lead orthogermanate (No. 62) by GGA-PBEsol → lowest Γ-point phonon frequency excluding acoustic modes (imaginary reported as negative) -63.05 cm^-1
C15H15BrN4 (No. 11) by r2SCAN+rVV10 → mean Bader basin volume V_Bader of C 9.8 Å^3, mean Bader basin volume V_Bader of H 6.1 Å^3, mean Bader basin volume V_Bader of N 13.5 Å^3, mean Bader basin volume V_Bader of Br 43.4 Å^3
CuAl2-type Zr2Ni, (312) slab, no spin by r2SCAN+rVV10 → surface energy σ 2.1 J m⁻²
Hg2CdO2(SeO4) (No. 2) by r²SCAN → heat of formation -0.8 eV/atom
Ag2S2O5 (P1) by r2SCAN+rVV10 → crystal density 4.83 g/cm3, signed distance to the hull of all other phases (positive above) 22 meV atom⁻¹, cohesive energy 3.94 eV/atom
C14H12CdN6O6 (No. 14) by r2SCAN+rVV10 → Cd-site Vzz -10.5 ×10²¹ V/m², quadrupole asymmetry parameter for cadmium 0.07
hafnium titanate (No. 13) by r2SCAN+U → crystal density 7.64 g/cm3; vs experiment: HfTiO4 (Pbcn): density = 7.21 g/cm³
Mn2Pt5Cu (I4/mmm) by r²SCAN → color coordinate L* 81, a* value 2, b* (CIELAB color) -1, chroma in the CIE L*a*b* colour space 2
amorphous In0.52Sn0.34Al0.14Ox by r2SCAN with HSE06's shift (remark: a learned potential made the glass) → refractive index n at λ = 633 nm 2.040
TaNiCo4 (No. 216) by PBEsol+DMFT → largest paramagnetic-state d-shell local moment at long times 0.451 μB, largest equal-time local magnetic moment of any d shell 1.492 μB, quasiparticle mass enhancement factor m*/mb 1.774
Zr4SSe6Te (No. 8) by r2SCAN+D3(BJ) → V/N 26 Å3/atom
LaRuAl5 (P4/mmm) by r²SCAN → abs(CQ) for Ru 23.2 MHz, highest Ru NQR frequency 6.97 MHz
Sc2NbWC3H (R-3m) by r²SCAN → shear modulus 156 GPa, E-modulus 374 GPa
Hf3CP (No. 63) by r²SCAN → avg. Bader charge (Hf) 1.41 e, avg. Bader charge (C) -2.26 e, avg. Bader charge (P) -1.96 e
K2TiO3 (Cmcm), Tm on K's site by r2SCAN with HSE06 band edges (remark: further charges may be stable; 4f levels left out) → double donor level (2+/+) above Ev 4.36 eV, double donor level (2+/+) below Ec 0.83 eV, donor level (+/0) above Ev 4.77 eV
RbAc5Se8 (No. 82) by r2SCAN+rVV10 → energy above hull (E_hull) 0.0 meV atom⁻¹, cohesive energy 5.29 eV/atom, crystal density 7.35 g/cm3, spin-orbit-corrected formation energy per atom -2.314 eV/atom
ZrGeTe4(010) on a MgAl2C2(10-11) substrate by r2SCAN+rVV10 with HSE06 band edges → valence-band offset (film minus the substrate) -0.0573 eV, conduction-band offset (film minus the substrate) -1.95 eV
Mn2Rh5SiB2 (No. 127) by r²SCAN → B-site Vzz 0.12 ×10²¹ V/m², quadrupole asymmetry parameter for boron 0.99, abs(CQ) for B 0.119 MHz, highest B NQR frequency 0.069 MHz
LaCoAsN (No. 129) by r²SCAN → bare conduction-electron plasma energy Ep 3.18 eV, minimum unscreened plasma energy over polarizations 2.51 eV, first (lowest) plasmon energy 14.09 eV, total solar absorptance of an opaque surface 65 %, daylight transmission at 10 nm thickness 44 %, hyperbolic spectral bandwidth Δ(ħω) 0.00 eV
La3Zn2Al (No. 123) by r²SCAN → La–Zn nearest-neighbor distance 3.24 angstrom, La–Al nearest-neighbor distance 3.29 angstrom
TiMoN2 (P63/mmc), +2.25% shear strain between [1-100] and [0001] by GGA-PBEsol → near-Fermi-level density of states (DOS, window half-width ≈ 0.2 eV) 0.410 states/eV per atom, strain-induced change in total energy 3.587 meV atom⁻¹, shearing stress (τ) 5.288 GPa
Hf3Cu (No. 223) by r²SCAN → real part of the relative permittivity at 633 nm -9.7, Im(ε) at 633 nm 29
double perovskite barium magnesium tungstate by GGA-PBEsol → lowest Γ-point phonon frequency excluding acoustic modes (imaginary reported as negative) 116.6 cm^-1, direction-averaged optical dielectric constant 4.619, long-wavelength refractive index n∞ averaged over polarisation directions 2.149, optical birefringence (extraordinary minus ordinary) 0.000
CsGdSiS4 (P212121) by r2SCAN+rVV10 → Cs-site Vzz 6.78 ×10²¹ V/m², quadrupole asymmetry parameter for cesium 0.29, abs(CQ) for Cs 0.563 MHz, highest Cs NQR frequency 0.120 MHz, Gd-site Vzz -7.65 ×10²¹ V/m², quadrupole asymmetry parameter for gadolinium 0.81
trigonal silver dicyanamide (AgC2N3), +6.75% shear strain between [0001] and [11-20] by r²SCAN (remark: without LO-TO splitting) → highest-frequency Γ mode without LO–TO splitting 2392 cm^-1
AgCoP (No. 216) by r2SCAN+rVV10 → near-Fermi-level density of states (DOS, window half-width ≈ 0.2 eV) 0.440 states/eV per atom, mean magnitude of the group velocity on the Fermi surface 6.236 10⁵ m/s, spin polarization around the Fermi energy -2.47 %, maximum site-projected spin moment 1.618 μB
Na3RuBr7 (No. 8) by r2SCAN+rVV10 shifted to the HSE06 gap → refractive index at 589 nm for light polarized at 37° to a 2.13, nb(589 nm) 2.26, 589 nm refractive index for polarization 42° off the c-axis 2.32
Mg2PdSn (No. 59) by r²SCAN → bare conduction-electron plasma energy Ep 5.22 eV, minimum unscreened plasma energy over polarizations 4.13 eV, first (lowest) plasmon energy 13.82 eV, localised surface plasmon Q factor (−ε1/ε2) for 633 nm light 0.45, total solar absorptance of an opaque surface 32 %, daylight transmission at 10 nm thickness 18 %
CeAlSi2 (No. 164) by r²SCAN → n(Si 3p) per atom summed over filled states 2.9, mean energy of the filled silicon 3p states measured from the Fermi level -3.44 eV
CuRhAsO6 (Cc) by r2SCAN+U → largest spin magnetic moment in an atom-centered sphere 0.74 μB, average spin splitting within 1 eV below the valence band maximum 0.035 eV, splitting between spin-up and spin-down bands averaged over the bottom 1 eV of empty states 0.046 eV
NaCl-type terbium monotelluride by r²SCAN → crystal density 8.12 g/cm3, signed distance to the hull of all other phases (positive above) 34 meV atom⁻¹, density of states at the Fermi energy 0.54 per eV per atom
Li2LaBiTe4 (No. 10) by PET-MAD-S 1.6 (machine-learned potential) → V/N 31 Å3/atom